First-principles data

Within DFT (r2SCAN), half-Heusler TiIrSb (F-43m) is found to have a unit cell volume of 231.1 Å³, a number of atoms in the cell of 12 and a volume per atom of 19.26 Å³. Cu2Ag7 (P-31m) was studied in DFT (PBEsol), where its unit cell volume (Z = 1) equals 140.2 Å³ and its volume per atom equals 15.58 Å³. Within rVV10, rock-salt boron nitride is found to have a unit cell volume (8 atoms) of 43.92 Å³ and a volume per atom of 5.490 Å³. triclinic TlTeS (#1) was studied in r2SCAN+SOC, where its unit cell volume (6 atoms) equals 190.0 Å³ and its volume per atom equals 31.67 Å³. natrite (soda ash) was studied in DFT (PBEsol), where its unit cell volume equals 274.5 Å³ and its number of atoms in the cell equals 24. orthorhombic Ag-Mg-Zn compound AgMg3Zn2 (#38) was studied in DFT (PBEsol), where its unit cell volume equals 209.1 Å³, its number of atoms in the cell equals 12 and its volume per atom equals 17.42 Å³. orthorhombic GeSi3 (#63) was studied in PET-OMat-S (machine-learned potential), where its unit cell volume equals 338.1 Å³ and its number of formula units Z equals 4. Within DFT (r2SCAN), tetragonal Ta-Cu compound TaCu5 (#123) is found to have a unit cell volume of 75.85 Å³ and a number of formula units Z of 1. Within DFT (r2SCAN), monoclinic RhNiSb2Te2 (#6) is found to have a unit cell volume (Z = 1) of 136.1 Å³. cubic radium vanadium tungsten oxide (Ra2VWO6) (#225) was studied in r2SCAN+U, where its unit cell volume (Z = 4) equals 559.6 Å³. Rb3Pb2CuCl9 (P-3m1) was studied in r2SCAN+rVV10, where its unit cell volume equals 447.4 Å³ and its number of formula units Z equals 1. Within DFT (r2SCAN), tetragonal Hf-Fe-Ga compound Hf2FeGa (#123) is found to have a unit cell volume (Z = 1) of 68.40 Å³ and a volume per atom of 17.10 Å³. tetragonal Ti-Nb-Bi compound Ti2NbBi (#123) was studied in HSE12s, where its unit cell volume (4 atoms) equals 74.47 Å³ and its volume per atom equals 18.62 Å³. Within PET-OMat-S+D3(BJ) (machine-learned potential), monoclinic MoW3Se3S3Te2 (#6) is found to have a unit cell volume of 243.2 Å³ and a number of formula units Z of 1. Rb4H2O2BrCl (Pm) was studied in DFT (PBEsol), where its unit cell volume equals 245.8 Å³ and its number of atoms in the cell equals 10. Bi3SbTe2 (P-3m1) was studied in r2SCAN+rVV10, where its unit cell volume equals 1233 Å³ and its number of atoms in the cell equals 36. trigonal Mg-Ti-Ni compound Mg2TiNi2 (#164) was studied in DFT (r2SCAN), where its unit cell volume (5 atoms) equals 80.35 Å³. orthorhombic AlGa2N2P (#44) was studied in r2SCAN+D4, where its unit cell volume equals 163.2 Å³, its number of atoms in the cell equals 12 and its volume per atom equals 13.60 Å³. tetragonal lanthanum niobate (LaNbO4) (#115) was studied in PET-MAD-S 1.6 (machine-learned potential), where its unit cell volume equals 74.80 Å³, its number of atoms in the cell equals 6 and its volume per atom equals 12.47 Å³. Within MACE-MPA-0 (machine-learned potential), tetragonal GeSb2Se4 (#119) is found to have a unit cell volume of 371.1 Å³ and a number of atoms in the cell of 14. tetragonal magnesium nickel phosphide (MgNi2P2) (#139) was studied in DFT (r2SCAN), where its unit cell volume equals 131.0 Å³ and its number of formula units Z equals 2. Within PET-MAD-S 1.6 (machine-learned potential), CuSe (Cmcm) is found to have a unit cell volume (Z = 12) of 474.0 Å³ and a volume per atom of 19.75 Å³. Within DFT (LDA), cubic Mg-Zr-Fe compound MgZrFe4 (#216) is found to have a unit cell volume (Z = 4) of 304.0 Å³. ψ-In2Au3 was studied in DFT (PBE), where its unit cell volume equals 110.0 Å³ and its number of formula units Z equals 1. Within DFT (r2SCAN), orthorhombic Mn8Ge2B3 (#59) is found to have a unit cell volume of 300.0 Å³ and a number of atoms in the cell of 26. Within DFT (PBEsol), rhombohedral silver chromium telluride (AgCrTe2) (#166) is found to have a unit cell volume (hexagonal axes, 12 atoms) of 326.4 Å³. tetragonal barium zirconium tin oxide (Ba2ZrSnO6) (#123) was studied in DFT (LDA), where its unit cell volume equals 140.8 Å³, its number of formula units Z equals 1 and its volume per atom equals 14.08 Å³. hexagonal Ba-Ag-Bi compound BaAgBi (#194) was studied in DFT (r2SCAN), where its unit cell volume equals 201.1 Å³ and its number of atoms in the cell equals 6. orthorhombic uranyl bromide (UO2Br2) (#62) was studied in DFT (r2SCAN), where its unit cell volume (Z = 4) equals 472.0 Å³. Within PET-OMAD-S (machine-learned potential), tetragonal calcium cadmium silicide (CaCdSi) (#129) is found to have a unit cell volume of 134.4 Å³ and a number of formula units Z of 2. Within DFT (r2SCAN), orthorhombic lanthanum iron arsenide (La2FeAs4) (#42) is found to have a unit cell volume (Z = 8) of 1336 Å³. Within SevenNet-l3i5 (machine-learned potential), tetragonal magnesium tin zinc oxide (MgSnZn8O10) (#81) is found to have a unit cell volume (Z = 1) of 260.2 Å³.